Computed values

formula  space group  case  theory  remark  result
orthorhombic Ba₄AgAuO₆  Cmcm  nitrogen dopant on an oxygen site, crystallographic site 8e, x/a = 0.15, y/b = 0, z/c = 0  HSE06  -  ε(+/2+) − Ev 0.06 eV; Ec − ε(+/2+) 3.00 eV; ε(0/+) − Ev 0.74 eV; Ec − ε(0/+) 2.32 eV; ε(-/0) − Ev 1.44 eV; Ec − ε(-/0) 1.62 eV
monoclinic Y₆SbTe₃S₂  C2/m  -  r2SCAN+rVV10  -  atomic volume 26.3 A^3/atom
BeGeAs2  I-42d  -  Boltzmann equation in r2SCAN  -  r2SCAN BTE coherent share of κ_lat at room temperature 0.30 %; ratio of largest to smallest principal lattice thermal conductivity at room temperature from the phonon Boltzmann equation at the r²SCAN level 1.02; lattice thermal conductivity along the least conductive direction at room temperature (BTE, r2SCAN) 45.25 W m-1 K-1; mean relative phonon linewidth at room temperature (BTE, r2SCAN) 0.24 %; κl,avg at room temperature (r²SCAN) 45.99 W m-1 K-1
triclinic Mn₂WCo₃Pt₃Ni₃  P1̄  -  HSE06  -  atomic volume 13.4 A^3/atom
TiTa2Sb  P42/mmc  -  r2SCAN  -  theoretical bandgap energy 0.00 eV
monoclinic LiLa₂ReO₆(010) surface  P2₁/c  outermost layer O, subsurface O  r2SCAN  -  O surface-atom displacement along the outward normal, referenced to the slab center -0.23 Å
cubic Ba₂CrNbO₆  Fm3̄m  -  r2SCAN+U  -  electron effective mass mn* (density of states) 1.7 m_0; NC (300 K) 5.7e+19 per cm³; separation between the lowest conduction band and the next one of the same spin 0.31 eV; hole effective mass 3.0 m_0; hole DOS mass mdh 4.1 m_0; valence band effective density of states Nv at room temperature 2.1e+20 per cm³
Sr3NiPtO6  R-3c  -  r2SCAN+U  -  modulus of elasticity in shear 63.8 GPa; E 163 GPa; transverse contraction ratio 0.28; theoretical density 6.84 g cm⁻³; bulk modulus B 121 GPa; universal elastic anisotropy (AU) 0.18
monoclinic PdNi₄  C2/m  -  PBEsol+DMFT  -  largest screened d-shell local moment in the paramagnetic phase 0.432 μ_B; largest instantaneous d-shell moment m_inst 1.046 μ_B; quasi-particle mass in units of the bare band mass 2.594
triclinic RbTiBr₃  P1̄  -  r2SCAN+U+rVV10  -  ∂Eg/∂p -76.3 meV/GPa; theoretical volumetric deformation potential of the energy gap 1.43 eV; theoretical aV (lowest direct gap) 1.30 eV; volume dependence of the magnetic moment, ∂ln m/∂ln V 0.18; bulk modulus B 18.7 GPa
monoclinic AgAuO₂  P2₁/c  -  r2SCAN with spin–orbit coupling  The undoped crystal's own electrons and holes change the coefficient by 10 μV/K or more up to 10¹⁹ per cm³ at 900 K, and the second set's often at heavier doping and lower temperature too. Those values, of which some even have their sign reversed, hang on the gap, and on giving electrons and holes the same relaxation time. r2SCAN usually makes a gap too narrow. HSE06 gives these bands a gap of 1.85 eV  electrical conductivity per relaxation time σ/τ of the undoped material in its most conductive direction at 600 K 0.0042 ×10¹⁸ per Ω m s; electrical conductivity per relaxation time σ/τ of the undoped material in its most conductive direction at 900 K 0.12 ×10¹⁸ per Ω m s; electrical conductivity divided by relaxation time (undoped, second-best conducting axis, 600 K) 0.0026 ×10¹⁸ per Ω m s; electrical conductivity divided by relaxation time (undoped, second-best conducting axis, 900 K) 0.078 ×10¹⁸ per Ω m s; electrical conductivity divided by relaxation time (undoped, third-best conducting axis, 600 K) 0.0020 ×10¹⁸ per Ω m s; electrical conductivity divided by relaxation time (undoped, third-best conducting axis, 900 K) 0.052 ×10¹⁸ per Ω m s
tetragonal Hf₂ZrCo₃  P4/mmm  -  r2SCAN  -  bulk modulus K 145 GPa
pseudocubic Si₃P₄  P4̄3m  phosphorus-on-silicon antisite defect  HSE06  further charges may be stable  ε(0/+) − Ev 0.97 eV; Ec − ε(0/+) 0.04 eV
rock-salt CaS  -  nitrogen dopant on a sulfur site, under the most favorable growth conditions for the defect  r2SCAN with HSE06 band edges  further charges may be stable  formation energy with the Fermi level at midgap 1.34 eV
orthorhombic Ti₃TaSn₂  Cmmm  -  r2SCAN  -  asymptotic Curie temperature 87 K
tetragonal ordered CuI₀.₅Cl₀.₅  I4̄2d  -  r2SCAN  -  E above hull 55 meV atom⁻¹; E_coh 2.94 eV/atom; theoretical density 5.21 g cm⁻³; formation energy E_f calculated with spin–orbit coupling (SOC) -0.347 eV/atom
rhombohedral Ti₃Ni₂Zn₃  R3̄m  -  r2SCAN  -  bulk modulus K 143 GPa
hexagonal HgGe₁₀  P6/mmm  -  r2SCAN+rVV10  -  enthalpy of formation 0.06 eV/atom
LaCoNiAs2  I-4m2  -1% uniaxial strain along [001]  MACE-MPA-0 (machine-learned potential)  -  frequency of the lowest Γ-point optical mode (negative values denote imaginary frequencies) 23.64 cm^-1
orthorhombic CaRhIn₄  Pmma  -  r2SCAN  -  theoretical density 7.24 g cm⁻³; energy above the convex hull of competing phases -7 meV atom⁻¹; E_coh 3.37 eV/atom; DOS(EF) 0.21 per eV per atom
monoclinic Ca₂FeIrO₆  P2₁/c  -  r2SCAN  -  net spin moment 0.00 μB per atom
rhombohedral CaMg₂Pd₂Sn₂  R3̄m  Sn-119 Mossbauer data  r2SCAN  -  Sn isomer shift δ (vs. CaSnO₃ or SnO₂) 1.90 mm/s; Mössbauer quadrupole splitting of tin 0.19 mm/s; Vzz(Sn) -2.32 ×10²¹ V/m²; asymmetry parameter η of the Sn EFG tensor 0.00
tetragonal BeZnSn₂As₄  I4̄2m  for T = 600 K  r2SCAN  -  lattice contribution to the thermal conductivity parallel to a 9.6 W m-1 K-1; b-direction phonon thermal conductivity kph 9.6 W m-1 K-1; lattice thermal conductivity along the c axis 7.6 W m-1 K-1
monoclinic ordered HfSe₁.₂₅S₀.₇₅  Pm  Pm-ordered, unlike-pair fraction 33%  r2SCAN+D3(BJ)  -  enthalpy of formation -1.67 eV/atom
hexagonal LaMg₂ZnP₃  P6₃/mmc  for T = 300 K  r2SCAN  -  lattice contribution to the thermal conductivity parallel to a 10 W m-1 K-1; b-direction phonon thermal conductivity kph 10 W m-1 K-1; lattice thermal conductivity along the c axis 4.3 W m-1 K-1
triclinic AlPSSe₃  P1  -  PET-OMAD-S (machine-learned potential)  -  atomic volume 24.5 A^3/atom
LaCo  R-3m  -  r2SCAN+rVV10  -  intraband plasma frequency 2.77 eV; root-mean-square Fermi velocity 3.21 ×10⁵ m/s; ρ0 × λ 22.8 ×10⁻¹⁶ Ω m²; lowest plasma frequency ωp 1.60 eV; highest plasma frequency ωp in any direction 3.20 eV; ρλ product along the best axis 17.4 ×10⁻¹⁶ Ω m²
RbEuHgSe3  Cmcm  -  r2SCAN+rVV10  -  atomic volume 30.1 A^3/atom
TiPd4Au4  I4/mmm  -  r2SCAN  -  atomic volume 16.0 A^3/atom
tetragonal ordered Ba₀.₅Sr₀.₅MgSi  P4mm  uniaxial strain ε = -3.6% along [100]  MACE-MPA-0 (machine-learned potential)  -  strain energy per atom 7.551 meV atom⁻¹; uniaxial stress σ (positive in tension) -2.421 GPa
rhombohedral Rb₄HgAs₂  R3̄m  -  r2SCAN with spin–orbit coupling  -  valence-band spin splitting 0.00 meV; spin-splitting parameter α of the valence band 0.00 eV Å; spin-splitting energy ΔE (CB) 0.00 meV; spin-splitting parameter α of the conduction band 0.00 eV Å
PdIBr  P21/c  -  r2SCAN+rVV10  -  E above hull 0.0 meV atom⁻¹; E_coh 2.80 eV/atom; theoretical density 6.03 g cm⁻³; formation energy E_f calculated with spin–orbit coupling (SOC) -0.329 eV/atom